First-principles data

Q: What does r²SCAN+rVV10 give for BaLa2P (barium lanthanum phosphide) in R3m?
A: The total spin moment per formula unit is 0.00 μB.

Q: What does DFT (r2SCAN) give for Sc2NiAs (scandium nickel arsenide) in Amm2?
A: The total spin moment per formula unit is 0.00 μB.

Task: estimate the DFT (r2SCAN) result for intermetallic Ni2TiSn in P63/mmc.
Answer: total spin moment per formula unit 0.00 μB

Q: What does PBE+U give for Mg2FeZn2O5 in C2/m?
A: The total spin moment per formula unit is 0.00 μB.